First-principles data

r2SCAN meta-GGA predicts that TaRh3Co3Al in Amm2 has a cell volume per atom of 12.8 Å³/atom.
r2SCAN meta-GGA predicts that SnFe3Ge2 in P6/mmm has a max. atomic-sphere spin moment m_s of 2.42 μB.
r2SCAN meta-GGA predicts that Al5PtSc6 in Cmmm has a calculated E_gap of 0.00 eV.
r2SCAN+rVV10 predicts that Tl6Hg2SeS2 in C2/m has a 5d-projected electron count per Hg site in the occupied bands of 9.9, a VBM-referenced center of mass of the occupied Hg 5d partial DOS of -7.12 eV, a 6s-projected electron count per Tl site in the occupied bands of 1.8, a VBM-referenced center of mass of the occupied Tl 6s partial DOS of -5.22 eV, a 6p-projected electron count per Tl site in the occupied bands of 1.2 and a 4p-projected electron count per Se site in the occupied bands of 4.5.
r2SCAN+U gives MnZrV2O6 in P1 a volume magnetization μ_0M of 0.11 T.
DFT-LDA predicts that Tl3ClBr2 in P-3m1 has an elastic tensor component C33 of 30.77 GPa, an elastic tensor component C44 of 19.94 GPa, a Hill-averaged Poisson ratio of 0.357, a longitudinal acoustic velocity (polycrystalline average) of 2.379 km/s, a polycrystalline transverse sound velocity of 1.122 km/s and a Debye temperature derived from elastic moduli of 118.0 K.
r2SCAN+rVV10 gives NbTaSe in P4/nmm a PDOS(E_F) of tantalum 5d orbitals per eV per atom of Ta of 0.47, a PDOS(E_F) of niobium 4d orbitals per eV per atom of Nb of 0.97 and a PDOS(E_F) of selenium 4p orbitals per eV per atom of Se of 0.16.
r2SCAN with HSE06 band edges gives F on S's site in tetragonal SiS2 in I-42d (in the growth that favours it most) a formation energy (E_F = E_g/2) of 1.65 eV.
r2SCAN meta-GGA gives Mg7Ag2 in P-3m1 a cell volume per atom of 20.2 Å³/atom.
r2SCAN+SOC predicts that negative charge carriers (e⁻) in GaSc3C in Pm-3m (remark: The undoped crystal's own electrons and holes change the coefficient by 10 μV/K or more up to 10²⁰ per cm³ at 300 K, up to 10²⁰ at 600 K and up to 10²¹ at 900 K, and the second set's often at heavier doping and lower temperature too. Those values hang on the overlap, and on giving electrons and holes the same relaxation time. r2SCAN can close a real gap. HSE06 gives these bands no gap) has a S (300 K, doping 1e+18 cm⁻³) of -34 μV/K, a S (300 K, doping 1e+19 cm⁻³) of -36 μV/K, a S (300 K, doping 1e+20 cm⁻³) of -49 μV/K and a S (300 K, doping 1e+21 cm⁻³) of -43 μV/K.
HSE06 hybrid DFT predicts that VMnP2O7 in C2 has a maximum absolute local magnetic moment on Mn (atomic-sphere integration) of 4.28 μB and a maximum absolute local magnetic moment on V (atomic-sphere integration) of 2.28 μB.
rSCAN gives SnIn3 in Pm-3m (remark: doubtful) a density of states N(E) averaged over approximately E_F ± 0.2 eV of 0.421 states/eV per atom.
DFT (PBEsol) predicts that SnZnK2Se4 in I-42m has a density of 4.521 g/cm^3, an average nearest-neighbor distance ⟨d_NN⟩ of 2.719 Å, an a of 7.988 Å, a c-axis lattice parameter of 6.657 Å and an average distance from the K site to its 10 nearest neighbors of 3.389 Å.
MACE-MPA-0 (machine-learned potential) predicts that Cr3C in Immm has a cell volume per atom of 10.4 Å³/atom.
r2SCAN+U and HSE06 gives Mn3SiS2F6 in C2 a high-frequency dielectric constant of 3.36, an ionic permittivity of 6.10, a RI of 1.83, an optical birefringence of 0.108, a sub-bandgap reflectance of 0.086 and an α_el of 17.9 Å³ per formula unit.
r2SCAN meta-GGA gives Mo2CrGe in P42/mmc a worst-axis ρ_0λ of 12.1 ×10⁻¹⁶ Ω m².
HSE06+SOC gives ordered Ba0.5Sr0.5As3 in Cm a smallest principal value of intrinsic σ/τ at 300 K of 0.40 ×10¹⁸ per Ω m s, a smallest principal value of intrinsic σ/τ at 600 K of 1.7 ×10¹⁸ per Ω m s and a smallest principal value of intrinsic σ/τ at 900 K of 3.5 ×10¹⁸ per Ω m s.
r2SCAN+rVV10 shifted to the HSE06 gap predicts that TlKSiTe2S in C2/m has a calculated absorption threshold measured from the band-gap energy of 0.15 eV, a threshold energy for direct absorption of 10 per micrometer of 2.81 eV, an optical absorption coefficient for vertical transitions at a wavelength of 589 nm of 0.00 per μm and a limiting efficiency of a 0.5-micrometre-thick solar cell based on the direct absorption spectrum of 16.0 %.
DFT-LDA predicts that Br4I3Cl in Imm2 (remark: doubtful) has a m_h* (harmonic average over directions) of 1.461 m0.
r2SCAN meta-GGA gives the (001) surface plane of Mn2Ba2As2O in C2/m (terminated by Ba over As) a displacement of surface barium atoms away from the middle of the slab of -0.12 Å.
r2SCAN meta-GGA predicts that Ir3RuLa2Ge4 in P-4m2 has a 5d-projected electron count per Ir site in the occupied bands of 8.1, an E_F-referenced center of mass of the occupied Ir 5d partial DOS of -2.92 eV, a 4s-projected electron count per Ge site in the occupied bands of 1.4, an E_F-referenced center of mass of the occupied Ge 4s partial DOS of -9.31 eV, a 4p-projected electron count per Ge site in the occupied bands of 2.7 and an E_F-referenced center of mass of the occupied Ge 4p partial DOS of -3.79 eV.
HSE06 hybrid DFT predicts that Ga2Ca3N4 in C2/c has a calculated E_gap of 3.18 eV.
r2SCAN meta-GGA gives SnCrRh2 in I4/mmm a plasma frequency ω_p of 2.59 eV, an rms electron group velocity at E_F of 2.63 ×10⁵ m/s, a product of resistivity and mean free path of 24.6 ×10⁻¹⁶ Ω m², a lowest Drude plasma frequency of 2.11 eV, an ω_p,max of 3.36 eV and a resistivity scaling figure of merit ρλ for the best axis of 19.9 ×10⁻¹⁶ Ω m².
HSE06 hybrid DFT gives CdAg2SiSe2S2 in Fmm2 a high-frequency dielectric constant of 5.97, a RI of 2.44, an optical birefringence of 0.083, a sub-bandgap reflectance of 0.176 and an α_el of 28.5 Å³ per formula unit.